{"compound": "Mn8 Zn1", "space_group": "I4/mmm", "method": "DFT (PBEsol)", "remark": "doubtful; another spin order may be lower", "total spin moment per formula unit [μB]": 4.56}
{"compound": "Al2 Cs1 Ir6 Sc6 Te2", "space_group": "P-4m2", "method": "r2SCAN meta-GGA", "remark": "the magnetic order is undecided", "net moment per formula unit [μB]": 0.58}
{"compound": "Cd1 Ni1 S2", "space_group": "P3m1", "method": "DFT (PBE)", "remark": "another spin order may be lower", "total spin moment [μB/formula unit]": 1.33}
{"compound": "Fe2 Mn1 Ni1", "space_group": "R-3m", "method": "PBEsol+SOC", "remark": "another spin order may be lower", "total magnetic moment [μB per formula unit]": 8.85}
{"compound": "Pr2O3", "space_group": "P-3m1", "method": "DFT-LDA", "remark": "other calculations of this phase find no net moment", "total magnetic moment [μB per formula unit]": 4.0}
{"compound": "BiHgF3", "space_group": "R3m", "method": "optB86b-vdW", "total spin moment [μB per formula unit]": 0.00}
{"compound": "Ba2SrV3O9", "space_group": "P-3m1", "method": "DFT (PBEsol)", "remark": "doubtful: the k-mesh, or the interpolation on it, may be too coarse; another spin order may be lower", "net magnetic moment per formula unit [μB]": 0.58}
{"compound": "Cl1 In1 O1", "space_group": "Pmmn", "method": "r2SCAN+rVV10", "total spin moment [μB per formula unit]": 0.00}